MnFeTi(PO4)3 (R3c), at 600 K | r2SCAN+U | a-axis lattice thermal conductivity of a single 100 nm grain: 1.7 W/(m K) | κ_L ∥ b (within one 100 nm grain): 1.7 W/(m K) | lattice thermal conductivity along the c axis within a single 100 nm grain: 1.5 W/(m K)
Cs₂Rb₂ZnAs₂ (R-3m), 300 K | r2SCAN+rVV10 | a-axis lattice thermal conductivity of a single 100 nm grain: 0.63 W/(m K) | κ_L ∥ b (within one 100 nm grain): 0.63 W/(m K) | lattice thermal conductivity along the c axis within a single 100 nm grain: 0.46 W/(m K)
BaMnSe₂ (P2₁/c), 300 K | r2SCAN+rVV10 | a-axis lattice thermal conductivity of a single 100 nm grain: 0.90 W/(m K) | κ_L ∥ b (within one 100 nm grain): 1.3 W/(m K) | lattice thermal conductivity along the c axis within a single 100 nm grain: 1.3 W/(m K)
La₂TiVO₆ (P2₁/c), 600 K | r2SCAN+U | a-axis lattice thermal conductivity of a single 100 nm grain: 2.1 W/(m K) | κ_L ∥ b (within one 100 nm grain): 1.8 W/(m K) | lattice thermal conductivity along the c axis within a single 100 nm grain: 2.1 W/(m K)
Al₂Sn(BO₃)₂F₂ (I4₁/amd), 300 K | DFT (r2SCAN) | a-axis lattice thermal conductivity of a single 100 nm grain: 2.7 W/(m K) | κ_L ∥ b (within one 100 nm grain): 2.7 W/(m K) | lattice thermal conductivity along the c axis within a single 100 nm grain: 2.3 W/(m K)
lutetium niobate (P2/c), 600 K | DFT (r2SCAN) | a-axis lattice thermal conductivity of a single 100 nm grain: 2.6 W/(m K) | κ_L ∥ b (within one 100 nm grain): 2.3 W/(m K) | lattice thermal conductivity along the c axis within a single 100 nm grain: 3.0 W/(m K)
Sr3BiP (Pnma), at 600 K | r2SCAN+rVV10 | a-axis lattice thermal conductivity of a single 100 nm grain: 0.42 W/(m K) | κ_L ∥ b (within one 100 nm grain): 0.48 W/(m K) | lattice thermal conductivity along the c axis within a single 100 nm grain: 0.39 W/(m K)
Bi₂PdO₄ (P4/ncc), 600 K | DFT (r2SCAN) | a-axis lattice thermal conductivity of a single 100 nm grain: 1.9 W/(m K) | κ_L ∥ b (within one 100 nm grain): 1.9 W/(m K) | lattice thermal conductivity along the c axis within a single 100 nm grain: 2.2 W/(m K)
La2AgGaSe5 (Cmc21), at 300 K | r2SCAN+rVV10 | a-axis lattice thermal conductivity of a single 100 nm grain: 1.0 W/(m K) | κ_L ∥ b (within one 100 nm grain): 0.41 W/(m K) | lattice thermal conductivity along the c axis within a single 100 nm grain: 0.57 W/(m K)
RhAsS (Pca21), at 600 K | DFT (r2SCAN) | a-axis lattice thermal conductivity of a single 100 nm grain: 8.1 W/(m K) | κ_L ∥ b (within one 100 nm grain): 7.1 W/(m K) | lattice thermal conductivity along the c axis within a single 100 nm grain: 9.1 W/(m K)
Sr₄PdO₆ (R-3c), 300 K | DFT (r2SCAN) | a-axis lattice thermal conductivity of a single 100 nm grain: 2.6 W/(m K) | κ_L ∥ b (within one 100 nm grain): 2.6 W/(m K) | lattice thermal conductivity along the c axis within a single 100 nm grain: 3.5 W/(m K)
Y2Ti2O7 (C2/m), at 300 K | DFT (r2SCAN) | a-axis lattice thermal conductivity of a single 100 nm grain: 3.1 W/(m K) | κ_L ∥ b (within one 100 nm grain): 2.5 W/(m K) | lattice thermal conductivity along the c axis within a single 100 nm grain: 2.6 W/(m K)
SrCa₈As₆ (R-3), 600 K | r2SCAN+rVV10 | a-axis lattice thermal conductivity of a single 100 nm grain: 0.92 W/(m K) | κ_L ∥ b (within one 100 nm grain): 0.92 W/(m K) | lattice thermal conductivity along the c axis within a single 100 nm grain: 1.1 W/(m K)
AgAlTeSe (I212121), at 300 K | r2SCAN+rVV10 | a-axis lattice thermal conductivity of a single 100 nm grain: 0.59 W/(m K) | κ_L ∥ b (within one 100 nm grain): 0.57 W/(m K) | lattice thermal conductivity along the c axis within a single 100 nm grain: 0.49 W/(m K)
Lu2Se3 (Fddd), at 300 K | r2SCAN+rVV10 | a-axis lattice thermal conductivity of a single 100 nm grain: 1.8 W/(m K) | κ_L ∥ b (within one 100 nm grain): 1.7 W/(m K) | lattice thermal conductivity along the c axis within a single 100 nm grain: 1.7 W/(m K)
BaCa₂Te₃ (P-3m1), 300 K | r2SCAN+rVV10 | a-axis lattice thermal conductivity of a single 100 nm grain: 3.0 W/(m K) | κ_L ∥ b (within one 100 nm grain): 3.0 W/(m K) | lattice thermal conductivity along the c axis within a single 100 nm grain: 2.9 W/(m K)
Sr₂GeSe₂S₂ (Ama2), 600 K | r2SCAN+rVV10 | a-axis lattice thermal conductivity of a single 100 nm grain: 0.56 W/(m K) | κ_L ∥ b (within one 100 nm grain): 0.53 W/(m K) | lattice thermal conductivity along the c axis within a single 100 nm grain: 0.58 W/(m K)
LiRhS₂ (P-3m1), 300 K | DFT (r2SCAN) | a-axis lattice thermal conductivity of a single 100 nm grain: 11 W/(m K) | κ_L ∥ b (within one 100 nm grain): 11 W/(m K) | lattice thermal conductivity along the c axis within a single 100 nm grain: 1.3 W/(m K)
Sm₂MnTiO₆ (P2₁/c), 600 K | r2SCAN+U | a-axis lattice thermal conductivity of a single 100 nm grain: 1.9 W/(m K) | κ_L ∥ b (within one 100 nm grain): 1.8 W/(m K) | lattice thermal conductivity along the c axis within a single 100 nm grain: 1.8 W/(m K)
SrGa2Si2O8 (C2/c), at 300 K | DFT (r2SCAN) | a-axis lattice thermal conductivity of a single 100 nm grain: 1.1 W/(m K) | κ_L ∥ b (within one 100 nm grain): 0.99 W/(m K) | lattice thermal conductivity along the c axis within a single 100 nm grain: 0.96 W/(m K)
EuIBr (Pnma), 300 K | r2SCAN+rVV10 | a-axis lattice thermal conductivity of a single 100 nm grain: 0.77 W/(m K) | κ_L ∥ b (within one 100 nm grain): 0.75 W/(m K) | lattice thermal conductivity along the c axis within a single 100 nm grain: 0.70 W/(m K)
low-temperature lithium arsenate, 300 K | DFT (r2SCAN) | a-axis lattice thermal conductivity of a single 100 nm grain: 9.8 W/(m K) | κ_L ∥ b (within one 100 nm grain): 6.8 W/(m K) | lattice thermal conductivity along the c axis within a single 100 nm grain: 12 W/(m K)
MgHgTe₂ (R3m), 300 K | r2SCAN+rVV10 | a-axis lattice thermal conductivity of a single 100 nm grain: 1.3 W/(m K) | κ_L ∥ b (within one 100 nm grain): 1.3 W/(m K) | lattice thermal conductivity along the c axis within a single 100 nm grain: 0.59 W/(m K)
SrMn₆O₁₁ (Cmc2₁), 300 K | r2SCAN+U | a-axis lattice thermal conductivity of a single 100 nm grain: 3.9 W/(m K) | κ_L ∥ b (within one 100 nm grain): 2.5 W/(m K) | lattice thermal conductivity along the c axis within a single 100 nm grain: 2.6 W/(m K)
gadolinium orthoferrite perovskite, 600 K | r2SCAN+U | a-axis lattice thermal conductivity of a single 100 nm grain: 2.3 W/(m K) | κ_L ∥ b (within one 100 nm grain): 2.5 W/(m K) | lattice thermal conductivity along the c axis within a single 100 nm grain: 2.4 W/(m K)
NaNdO₂ (I4₁/amd), 600 K | DFT (r2SCAN) | a-axis lattice thermal conductivity of a single 100 nm grain: 2.0 W/(m K) | κ_L ∥ b (within one 100 nm grain): 2.0 W/(m K) | lattice thermal conductivity along the c axis within a single 100 nm grain: 2.1 W/(m K)
BiAlO₃ (Pcca), 600 K | DFT (r2SCAN) | a-axis lattice thermal conductivity of a single 100 nm grain: 2.9 W/(m K) | κ_L ∥ b (within one 100 nm grain): 2.1 W/(m K) | lattice thermal conductivity along the c axis within a single 100 nm grain: 1.3 W/(m K)
Mn2VSbO6 (P21/c), at 300 K | r2SCAN+U | a-axis lattice thermal conductivity of a single 100 nm grain: 3.6 W/(m K) | κ_L ∥ b (within one 100 nm grain): 3.7 W/(m K) | lattice thermal conductivity along the c axis within a single 100 nm grain: 3.2 W/(m K)
delafossite CuCoO₂, 300 K | r2SCAN+U | a-axis lattice thermal conductivity of a single 100 nm grain: 48 W/(m K) | κ_L ∥ b (within one 100 nm grain): 48 W/(m K) | lattice thermal conductivity along the c axis within a single 100 nm grain: 42 W/(m K)
Li₂TaNbO₄ (P-6m2), 300 K | DFT (r2SCAN) | a-axis lattice thermal conductivity of a single 100 nm grain: 22 W/(m K) | κ_L ∥ b (within one 100 nm grain): 22 W/(m K) | lattice thermal conductivity along the c axis within a single 100 nm grain: 2.0 W/(m K)
Cd₂Br₃F (C2/m), 300 K | r2SCAN+rVV10 | a-axis lattice thermal conductivity of a single 100 nm grain: 0.56 W/(m K) | κ_L ∥ b (within one 100 nm grain): 2.1 W/(m K) | lattice thermal conductivity along the c axis within a single 100 nm grain: 1.1 W/(m K)
TaVO₅ (P4/n), 300 K | DFT (r2SCAN) | a-axis lattice thermal conductivity of a single 100 nm grain: 4.4 W/(m K) | κ_L ∥ b (within one 100 nm grain): 4.4 W/(m K) | lattice thermal conductivity along the c axis within a single 100 nm grain: 3.6 W/(m K)